Simulation summary

## InZn₂AuSr (Imm2, orthorhombic)
r2SCAN results
field gradient Vzz (Sr): 3.81 ×10²¹ V/m²
field gradient's asymmetry (Sr): 0.08
quadrupole coupling size (Sr): 28.1 MHz
highest NQR line (Sr): 4.69 MHz
field gradient Vzz (In): -5.54 ×10²¹ V/m²
field gradient's asymmetry (In): 0.54

## Bi1.875La0.125S3 (Pnma), random alloy
r2SCAN+rVV10 results
volume: 25.1 Å³ per atom